Simulation summary

K$_2$Se$_3$ (space group Cmc2$_1$, No. 36) was studied in r²SCAN+rVV10 and r²SCAN, where its Fröhlich polaron constant α of conduction electrons equals 1.45, its binding energy of the electron polaron equals 28 meV, its electron-polaron mass m$_{pol}$ equals 0.70 m0, its Fröhlich coupling constant α for holes equals 2.28, its h⁺ polaron binding energy equals 45 meV and its m* (hole polaron) equals 2.5 m0.
Within r²SCAN, SrCuSbOSe$_2$ (space group P2$_1$/m, No. 11) is found to have a Fröhlich polaron constant α of conduction electrons of 1.67, a binding energy of the electron polaron of 40 meV and a mean longitudinal optical phonon energy of 23 meV.
Bi2(CO3)3 (space group I213) was studied in r²SCAN, where its Fröhlich polaron constant α of conduction electrons equals 8.01, its Fröhlich coupling constant α for holes equals 7.59 and its mean longitudinal optical phonon energy equals 41 meV.
GaBF$_4$ (space group Pnma, No. 62) was studied in r²SCAN, where its Fröhlich polaron constant α of conduction electrons equals 8.22, its Fröhlich coupling constant α for holes equals 22.8 and its mean longitudinal optical phonon energy equals 28 meV.
Na3Sr3GaP4 (space group P63mc) was studied in r²SCAN+rVV10 and r²SCAN, where its Fröhlich polaron constant α of conduction electrons equals 0.873, its binding energy of the electron polaron equals 28 meV, its electron-polaron mass m$_{pol}$ equals 0.33 m0, its Fröhlich coupling constant α for holes equals 1.29, its h⁺ polaron binding energy equals 42 meV and its m* (hole polaron) equals 0.68 m0.
Within r²SCAN, CaAl$_2$Si$_6$O$_{16}$ (space group P1, No. 1) is found to have a Fröhlich polaron constant α of conduction electrons of 2.46, a binding energy of the electron polaron of 190 meV, an electron-polaron mass m$_{pol}$ of 0.94 m0, a Fröhlich coupling constant α for holes of 11.6 and a mean longitudinal optical phonon energy of 75 meV.
Within r²SCAN+rVV10 and r²SCAN, GaSiAsS (space group P3m1, No. 156) is found to have a Fröhlich polaron constant α of conduction electrons of 0.294, a binding energy of the electron polaron of 12 meV, an electron-polaron mass m$_{pol}$ of 0.50 m0, a Fröhlich coupling constant α for holes of 0.329, a h⁺ polaron binding energy of 13 meV and a m* (hole polaron) of 0.46 m0.
Zn2SnSiP4 (space group I-4) was studied in r²SCAN, where its Fröhlich polaron constant α of conduction electrons equals 0.207, its binding energy of the electron polaron equals 9.1 meV, its electron-polaron mass m$_{pol}$ equals 0.44 m0, its Fröhlich coupling constant α for holes equals 0.209, its h⁺ polaron binding energy equals 9.2 meV and its mean longitudinal optical phonon energy equals 44 meV.
Ga3VO7 (space group R3m) was studied in r²SCAN, where its Fröhlich polaron constant α of conduction electrons equals 6.02, its Fröhlich coupling constant α for holes equals 3.46, its h⁺ polaron binding energy equals 259 meV, its m* (hole polaron) equals 5.2 m0 and its mean longitudinal optical phonon energy equals 71 meV.
BaLaAlO4 (space group P212121) was studied in r²SCAN, where its Fröhlich polaron constant α of conduction electrons equals 5.94 and its mean longitudinal optical phonon energy equals 54 meV.
Within r²SCAN+rVV10 and r²SCAN, CdCl$_2$ (space group R$\bar{3}$m, No. 166) is found to have a Fröhlich polaron constant α of conduction electrons of 1.91, a binding energy of the electron polaron of 56 meV, an electron-polaron mass m$_{pol}$ of 0.54 m0, a Fröhlich coupling constant α for holes of 4.64, a h⁺ polaron binding energy of 141 meV and a mean longitudinal optical phonon energy of 28 meV.
Within r²SCAN, Y4Zr3O12 (space group P1) is found to have a Fröhlich polaron constant α of conduction electrons of 4.15, a binding energy of the electron polaron of 319 meV, an electron-polaron mass m$_{pol}$ of 7.5 m0 and a mean longitudinal optical phonon energy of 72 meV.
LaGaOS$_2$ (space group Pca2$_1$, No. 29) was studied in r²SCAN, where its Fröhlich polaron constant α of conduction electrons equals 2.67, its binding energy of the electron polaron equals 116 meV, its electron-polaron mass m$_{pol}$ equals 2.7 m0, its Fröhlich coupling constant α for holes equals 2.26, its h⁺ polaron binding energy equals 98 meV and its m* (hole polaron) equals 1.9 m0.
Within r²SCAN, Zn$_2$InGaO$_5$ (space group P6$_3$/mmc, No. 194) is found to have a Fröhlich polaron constant α of conduction electrons of 1.04, a binding energy of the electron polaron of 70 meV, an electron-polaron mass m$_{pol}$ of 0.28 m0, a Fröhlich coupling constant α for holes of 4.36, a h⁺ polaron binding energy of 308 meV and a mean longitudinal optical phonon energy of 66 meV.
CaMg$_2$MoN$_4$ (space group Pmn2$_1$, No. 31) was studied in r²SCAN, where its Fröhlich polaron constant α of conduction electrons equals 2.34, its binding energy of the electron polaron equals 184 meV, its Fröhlich coupling constant α for holes equals 2.90, its h⁺ polaron binding energy equals 230 meV and its mean longitudinal optical phonon energy equals 76 meV.
Within r²SCAN, CuAl$_5$S$_8$ thiospinel is found to have a Fröhlich polaron constant α of conduction electrons of 0.774, a binding energy of the electron polaron of 44 meV, an electron-polaron mass m$_{pol}$ of 0.62 m0 and a mean longitudinal optical phonon energy of 56 meV.
Within r²SCAN, RbLaO$_2$ (space group R$\bar{3}$m, No. 166) is found to have a Fröhlich polaron constant α of conduction electrons of 3.06, a binding energy of the electron polaron of 175 meV, an electron-polaron mass m$_{pol}$ of 1.4 m0 and a mean longitudinal optical phonon energy of 55 meV.
La$_2$HfO$_5$ (space group Cmcm, No. 63) was studied in r²SCAN, where its Fröhlich polaron constant α of conduction electrons equals 2.22, its binding energy of the electron polaron equals 156 meV, its electron-polaron mass m$_{pol}$ equals 0.94 m0, its Fröhlich coupling constant α for holes equals 4.62, its h⁺ polaron binding energy equals 339 meV and its mean longitudinal optical phonon energy equals 68 meV.
orthorhombic perovskite SrPbO$_3$ was studied in r²SCAN, where its Fröhlich polaron constant α of conduction electrons equals 1.68, its binding energy of the electron polaron equals 84 meV, its electron-polaron mass m$_{pol}$ equals 0.80 m0 and its mean longitudinal optical phonon energy equals 49 meV.
Within r²SCAN+rVV10 and r²SCAN, Ga$_4$SnSb$_2$Te (space group I$\bar{4}$2m, No. 121) is found to have a Fröhlich polaron constant α of conduction electrons of 0.028, a binding energy of the electron polaron of 0.63 meV, an electron-polaron mass m$_{pol}$ of 0.029 m0, a Fröhlich coupling constant α for holes of 0.088, a h⁺ polaron binding energy of 2.0 meV and a mean longitudinal optical phonon energy of 23 meV.
Ba$_2$ZnTe$_2$F$_2$ (space group P$\bar{4}$m2, No. 115) was studied in r²SCAN+rVV10 and r²SCAN, where its Fröhlich polaron constant α of conduction electrons equals 1.43, its binding energy of the electron polaron equals 38 meV, its electron-polaron mass m$_{pol}$ equals 0.38 m0, its Fröhlich coupling constant α for holes equals 3.16, its h⁺ polaron binding energy equals 88 meV and its m* (hole polaron) equals 4.2 m0.
CdC$_7$H$_2$O$_6$·3H$_2$O (space group P1, No. 1) was studied in r²SCAN, where its Fröhlich polaron constant α of conduction electrons equals 7.31, its Fröhlich coupling constant α for holes equals 6.01 and its mean longitudinal optical phonon energy equals 44 meV.
Within r²SCAN, YCuSe$_2$ (space group P3m1, No. 156) is found to have a Fröhlich polaron constant α of conduction electrons of 1.01, a binding energy of the electron polaron of 27 meV, an electron-polaron mass m$_{pol}$ of 0.90 m0, a Fröhlich coupling constant α for holes of 0.764, a h⁺ polaron binding energy of 20 meV and a m* (hole polaron) of 0.57 m0.
Within r²SCAN, LiNb$_3$O$_8$ (space group C2/c, No. 15) is found to have a Fröhlich polaron constant α of conduction electrons of 2.62, a binding energy of the electron polaron of 235 meV, an electron-polaron mass m$_{pol}$ of 2.8 m0, a Fröhlich coupling constant α for holes of 3.48 and a h⁺ polaron binding energy of 317 meV.